Simulation summary

According to r2SCAN, As_Si substitutional impurity at the Ti5Si3(10-11)∥Si(001) interface (0.56×10¹⁴ atoms/cm²) (remark: another sort of site lies lower; an idealized interface; this method failed its lab check) has a change in n-type Schottky barrier height (doped − undoped) of 0.00 eV.
According to r2SCAN, Pt(001)/GaN(0001) interface with P on the N site (1.42×10¹⁴ atoms/cm²) (remark: carriers limit the shift; a lone dopant may differ; an idealized interface; this method failed its lab check on Si and Ge) has a change in n-type Schottky barrier height (doped − undoped) of -1.06 eV.
According to HSE06, P in place of Si at the interface of Er3Si5(0001) on Si(111) (1.3×10¹⁴ per cm²) (remark: a coarse k-mesh; a lone dopant may differ; an idealized interface; the same calculation in r2SCAN failed its lab check) has a change in n-type Schottky barrier height (doped − undoped) of 0.00 eV.
At the r2SCAN level, Si(001)/CoSi2(001) heterointerface having a half plane of Co atoms, with Al atoms occupying Si sites (0.84×10¹⁴ atoms/cm²) (remark: an idealized interface; this method failed its lab check) shows a change in n-type Schottky barrier height (doped − undoped) of 0.00 eV.
At the r2SCAN level, H_i at the Pt(311)/GaN(10-10) interface (2.02×10¹⁴ atoms/cm²) (remark: a lone dopant may differ; an idealized interface; this method failed its lab check on Si and Ge) shows a change in n-type Schottky barrier height (doped − undoped) of -0.12 eV.
According to HSE06, Al_Si at the TiN(001)/Si(001) interface (1.35×10¹⁴ atoms/cm²) (remark: a coarse k-mesh; an idealized interface; the same calculation in r2SCAN failed its lab check) has a change in n-type Schottky barrier height (doped − undoped) of 0.19 eV.
At the r2SCAN level, B in place of Si at the interface of C54-TiSi2(111) on Si(001) (0.56×10¹⁴ per cm²) (remark: another sort of site lies lower; an idealized interface; this method failed its lab check) shows a change in n-type Schottky barrier height (doped − undoped) of 0.05 eV.